Simulation summary

compound	symmetry	functional	result
SrPtAl<sub>6</sub>	P4/mmm, No. 123	PBEsol	unit cell volume (Z = 1) 157.3 Å³; volume per atom 19.67 Å³
CaSmPd<sub>2</sub>As<sub>2</sub>	P-3m1, No. 164	PBEsol	unit cell volume (Z = 1) 124.5 Å³; volume per atom 20.76 Å³
ScPd<sub>2</sub>In<sub>4</sub>	P4/mmm, No. 123	r2SCAN	unit cell volume 142.9 Å³; number of formula units Z 1
Fe<sub>2</sub>CoPd	P4/mmm, No. 123	AM05	unit cell volume (4 atoms) 48.24 Å³
Ti<sub>2</sub>CSi	Imm2, No. 44	HSE03	unit cell volume 97.07 Å³; number of formula units Z 2
CuPt-ordered Ga<sub>2</sub>PAs	-	GFN1-xTB (tight binding)	unit cell volume (hexagonal axes) 277.9 Å³; number of formula units Z 3
MgCo<sub>8</sub>CdB<sub>8</sub>	P2/c, No. 13	r2SCAN	unit cell volume 324.4 Å³; number of atoms in the cell 36
MgMn<sub>2</sub>F<sub>6</sub>	C2/m, No. 12	r2SCAN	unit cell volume (Z = 4) 443.9 Å³
NiAs-type NiBi	P63/mmc	PBE	unit cell volume 79.52 Å³; number of atoms in the cell 4
L12 TaRh<sub>3</sub>	-	r2SCAN	unit cell volume (4 atoms) 57.68 Å³; volume per atom 14.42 Å³
yellow TlI	-	optB86b-vdW	unit cell volume (8 atoms) 309.0 Å³
CuS<sub>2</sub>F	C222<sub>1</sub>, No. 20	PBEsol	unit cell volume (16 atoms) 243.8 Å³
Ti<sub>2</sub>MoS<sub>2</sub>Se<sub>4</sub>	P3m1, No. 156	rev-vdW-DF2	unit cell volume (Z = 1) 189.1 Å³
alpha-cristobalite SiO<sub>2</sub>	P4<sub>1</sub>2<sub>1</sub>2, No. 92	rigid-ion Morse (force field)	unit cell volume 159.3 Å³; number of atoms in the cell 12
Mg<sub>3</sub>La	Fm-3m, No. 225	PBEsol	unit cell volume 410.0 Å³; number of formula units Z 4; volume per atom 25.62 Å³
Ti8CN3	C222	PBE	unit cell volume 310.9 Å³; number of atoms in the cell 24; volume per atom 12.96 Å³
BaCd<sub>2</sub>P<sub>2</sub>	P-3m1, No. 164	SevenNet-0 (machine-learned potential)	unit cell volume (Z = 1) 131.4 Å³
ScPd<sub>3</sub>Sn<sub>2</sub>	Cmmm, No. 65	r2SCAN	unit cell volume (Z = 4) 433.9 Å³; volume per atom 18.08 Å³
V<sub>2</sub>CuC	R-3m, No. 166	PBEsol	unit cell volume (hexagonal axes) 133.7 Å³; number of formula units Z 3
YTlPbI6	P312	r²SCAN+SOC	unit cell volume (Z = 1) 419.0 Å³; volume per atom 46.55 Å³
Zr2Nb3N5	R-3m	MACE-MPA-0 (machine-learned potential)	unit cell volume (hexagonal axes, 30 atoms) 344.4 Å³; volume per atom 11.48 Å³
LiCeNi2P2	P-3m1	r2SCAN	unit cell volume (Z = 1) 85.68 Å³; volume per atom 14.28 Å³
Hf<sub>2</sub>NbC<sub>3</sub>	P-3m1, No. 164	r2SCAN	unit cell volume 72.18 Å³; number of atoms in the cell 6
CsLa<sub>2</sub>Y<sub>2</sub>Te<sub>5</sub>	R-3m, No. 166	r²SCAN+rVV10	unit cell volume (hexagonal axes, 30 atoms) 1040 Å³